First-principles data

VO (vanadium(II) oxide) (space group Pbcm) by r2SCAN+U => largest atomic moment 1.98 μB, magnetisation 0.00 T
Li<sub>2</sub>HPO<sub>4</sub> (dilithium phosphate) (space group Pmn2<sub>1</sub>) by HSE06 hybrid DFT => calculated least direct gap 7.22 eV
4H-Ag (space group P63/mmc), -3% biaxial strain in the (0001) plane by r2SCAN meta-GGA => resistivity times mean free path, ρλ (in the basal plane) 8.081 10⁻¹⁶ Ω m², resistivity times mean free path, ρλ (along c) 9.008 10⁻¹⁶ Ω m², mean in-plane stress, positive in tension -7.426 GPa
BaCo<sub>2</sub>V<sub>2</sub>O<sub>8</sub> (barium cobalt vanadate) (space group R-3) by r2SCAN+U => density 4.82 g/cm³
Be(N3)Br (space group P21/c) by r2SCAN meta-GGA => formation energy -0.3 eV per atom
KLaF4 (space group P4/mmm) by DD-r2SCANH with spin-orbit coupling => excess of the least direct gap over the band gap by DD-r2SCANH 0.24 eV
KH<sub>4</sub>BO<sub>4</sub> (space group I4<sub>1</sub>/a) by r2SCAN meta-GGA => volume 10 Å³ per atom
ThLa<sub>2</sub>O<sub>4</sub>Te (space group P4/mmm) by r2SCAN meta-GGA => electronic permittivity by r2SCAN 5.72
PtSiS (space group Pca2<sub>1</sub>) by r2SCAN meta-GGA => calculated band gap 1.4 eV
CaCd2P2 (space group P-3m1) by r2SCAN meta-GGA => static dielectric constant 20
TlAgI2 (space group I4/mcm) by HSE06 hybrid DFT => calculated band gap 2.0 eV
PtTaSi (space group P-62m) by DFT (PBE) => density 14.51 g/cm³, energy above competing phases 44 meV/atom, cohesive energy 6.74 eV/atom, states at Fermi level 0.58 per eV per atom
Ba5H2O2I4 (space group P-4) by r2SCAN+rVV10 => net magnetic moment 0.0 μB per atom
Y2AuZn2Sn (space group P3m1) by r2SCAN meta-GGA => volume 22 Å³ per atom
KMn2VS4 (space group P2) by HSE06 hybrid DFT => calculated band gap 2.1 eV
MnVO3 (space group R-3) by r2SCAN meta-GGA => largest atomic moment 3.92 μB, magnetisation 0.00 T